{"compound": "KNi3(PO4)(P2O7)", "space_group": "P21/c", "method": "Meep, on r2SCAN+U with the gap of HSE06", "wire grid's extinction ratio at 248 nm [dB]": 0.1, "wire grid's transmittance at 248 nm [%]": 99}